Simulation summary

Ga2Ge3N4 in P2_1 by r2SCAN → calculated band gap 1.68 eV